## terbium indium oxide (TbInO3) (space group #185)
revTPSS results
formation energy per atom: -2.60 eV atom⁻¹

## gold gallium silicide (Au6GaSi) (space group #2)
r2SCAN meta-GGA results
calculated band gap: 0.00 eV

## BaSbF5 (space group #57), hole-type charge carriers
r²SCAN + spin-orbit coupling results
Seebeck coefficient at 900 K and a carrier concentration of 1e+18 cm⁻³: 758 μV/K
Seebeck coefficient at 900 K and a carrier concentration of 1e+19 cm⁻³: 559 μV/K
Seebeck coefficient at 900 K and a carrier concentration of 1e+20 cm⁻³: 362 μV/K
Seebeck coefficient at 900 K and a carrier concentration of 1e+21 cm⁻³: 174 μV/K

## potassium sodium telluride (KNaTe) (space group #62)
r²SCAN+rVV10 results
total magnetic moment per atom: 0.00 μB/atom

## Y-Au-Zn compound Y5AuZn2 (space group #140)
r2SCAN meta-GGA results
bandwidth of hyperbolic dispersion: 0.00 eV
mean imaginary part of the interband dielectric function from 800 to 2500 nm: 46

## Ba2SnTe4 (space group P21/c)
r²SCAN+rVV10 results
electron effective mass at 20° from the normal to the ab plane: 0.51 m_0
m_e* along b: 0.66 m_0
electron effective mass m_e* at 20° from a: 2.2 m_0

## cesium samarium bismuth telluride (Cs3Sm2BiTe6) (space group #12)
r²SCAN+rVV10 shifted to the HSE06 gap results
refractive index at 589 nm normal to the ab plane: 2.82
b-axis refractive index at 589 nm: 3.14
refractive index along the a axis at 589 nm: 3.14

## Y2ScPdO (space group P4/mmm)
r2SCAN meta-GGA results
interband contribution to ε_2 at 0.5 eV: 28
interband contribution to ε_2 at 0.75 eV: 27
interband contribution to ε_2 at 1 eV: 21
interband contribution to ε_2 at 1.25 eV: 16
interband contribution to ε_2 at 1.5 eV: 13
interband contribution to ε_2 at 2 eV: 16

## ordered Sr0.2Ca0.8O (space group #12), under biaxial strain of +1.6% in the (001) plane
r2SCAN meta-GGA results
frequency of the lowest Γ-point optical mode (negative values denote imaginary frequencies): 127.9 1/cm
⟨ε_∞⟩: 3.518
mean long-wavelength refractive index: 1.876

## wurtzite AlN (space group P63mc), B on Al's site next to Li on Al's site
HSE06 hybrid DFT results
remark: the host may rearrange around B_Al–Li_Al(+1)
E_bind for (B_Al–Li_Al)^{•} formed from B_Al^{•} + Li_Al^{×} (> 0 is attractive): 0.64 eV

## scandium indium boride (Sc3InB4) (space group #47)
r2SCAN meta-GGA results
average Bader volume of Sc: 10.3 Å^3
average Bader volume of In: 26.0 Å^3
average Bader volume of B: 11.6 Å^3

## Ge8Te7Se (space group R3m), (11-20) surface, ending in Ge4Te3Se over Ge, from the bulk band edges
r²SCAN+rVV10 results
E_vac − E_VBM: 4.71 eV

## amorphous Nb71La29 oxide
r²SCAN+rVV10 results
remark: a learned potential made the glass; this method failed its lab check; its conductivities tend to be low
Allen–Feldman (AF) thermal conductivity at T = 300 K: 0.745 W/m·K
thermal diffusivity α at 300 K: 0.335 mm²/s

## Zr2BSe (space group #166)
r2SCAN meta-GGA results
ħω_p (intraband, unscreened): 4.39 eV
smallest eigenvalue of the unscreened plasma frequency tensor: 1.80 eV
lowest-energy plasmon: 19.09 eV
interband absorption edge: 0.61 eV
percentage of solar radiation absorbed by an opaque slab: 55 %
visible light transmission (VLT) through a 10 nm film: 35 %

## PrTl3 (space group Pm-3m)
r2SCAN meta-GGA results
remark: metallic, and in good metals electrons carry most of the heat
bulk modulus divided by modulus of rigidity: 2.49
P-wave velocity V_P: 2.68 km/s
transverse elastic wave velocity v_t: 1.37 km/s
average speed of sound: 1.53 km/s
θ_D: 151 K
κ_min: 0.33 W/m·K

## Fe-Mn-Al compound Fe2MnAl (space group #107), (101) surface plane, half a layer of Fe termination above Mn and, on the other side, half a layer of Fe termination above Al
r2SCAN meta-GGA results
average surface formation energy: 2.20 J m⁻²
mean direction-averaged surface stress (tensile positive): 1.8 N/m

## ordered Ga0.875Al0.125P (space group #216), phosphorus antisite on the gallium site, Wyckoff site 4a, x = 0, y = 0, z = 0
r²SCAN with HSE06 band edges results
spectral width of the emission at T = 300 K (h⁺ capture, initial q = 0): 0.26 eV

## Cs2InSbCl6 (space group Fm-3m), (100) surface
r2SCAN meta-GGA results
surface energy γ: 0.11 J m⁻²

## zirconium rhodium nitride (Zr4Rh2N) (space group #227)
r2SCAN meta-GGA results
compression modulus: 176 GPa

## Sc-Mg-Rh compound Sc6MgRh5 (space group #71)
r2SCAN meta-GGA results
remark: metallic, and in good metals electrons carry most of the heat
bulk modulus divided by modulus of rigidity: 2.50
P-wave velocity V_P: 5.46 km/s
transverse elastic wave velocity v_t: 2.79 km/s
average speed of sound: 3.13 km/s
θ_D: 360 K
κ_min: 0.92 W/m·K

## calcium manganese oxide (CaMnO3) (space group #63)
r²SCAN+U results
crystal density: 4.61 g/cc

## Cr-Co-Cu-In compound CrCoCuIn (space group #129), periodic 1/1 multilayer
DFT (PBEsol) results
total magnetic moment per atom: 0.85 μB/atom

## strontium platinum arsenide (SrPtAs2) (space group #10)
r2SCAN meta-GGA results
free-carrier plasma frequency: 2.40 eV
RMS Fermi velocity: 7.09 ×10⁵ m/s
ρλ: 63.1 ×10⁻¹⁶ Ω m²
ω_p,min: 1.65 eV
plasma frequency along the direction where it is highest: 2.83 eV
ρλ along the most favorable axis: 46.9 ×10⁻¹⁶ Ω m²

## perovskite LaWN3
r²SCAN shifted to the HSE06 gap results
calculated onset–gap separation (E_onset − E_gap): 0.31 eV
direct absorption edge (α = 10 μm⁻¹): 2.77 eV
direct contribution to the absorption coefficient at 589 nm: 0.00 per μm
ideal PCE at 0.5 μm absorber thickness (direct transitions only): 13.6 %